First-principles data

Calculations on GeSi3 (space group I-42d) (+3% axial strain in the [100] direction) with GGA-PBEsol yield a lowest zone-center optical phonon frequency (negative if imaginary) of 108.5 1/cm. With r²SCAN, we obtain for Ruddlesden-Popper Sr2ZrO4 (space group I4/mmm) an electron polaron coupling constant α of 3.87, an e⁻ polaron binding energy of 200 meV, a dimensionless Fröhlich hole–phonon coupling constant of 5.93 and an average energy of the polar longitudinal-optic modes of 50 meV. Calculations on Sc6O5 (space group C2/m) with r²SCAN yield a calculated band gap of 0.00 eV. Calculations on Si3Ge(110) [P-4m2] [diamond structure (100)] with an Y2MoO6(100) [C2/c] overlayer with r²SCAN+rVV10 yield a shortest nearest-neighbor distance across the interface of 1.64 Å and an interfacial dipole shift of -0.49 eV. With r²SCAN, we obtain for the (100) surface plane of Ti6CO3N2 (space group C2/m) (Ti-terminated, with TiON beneath) a half the trace of the surface stress tensor (tensile positive) of 4.6 N/m. With r²SCAN, we obtain for Fr3CrH6 (space group Fm-3m) a main component V_zz of the EFG tensor at Cr of 0.00 ×10²¹ V/m², a main component V_zz of the EFG tensor at H of 0.71 ×10²¹ V/m², an EFG asymmetry parameter η at the H site of 0.00, a magnitude of C_Q(H) of 0.049 MHz and a highest H NQR frequency of 0.037 MHz. Calculations on MnNi2AuN (space group P4/mmm) with r²SCAN yield a calculated band gap of 0.00 eV. Calculations on the (101) surface plane of NiGe4 (space group P4/nbm) (7.6 Å thin film) with LDA (remark: doubtful) yield a DOS near E_F (about ±0.2 eV) of 0.310 states/eV per atom.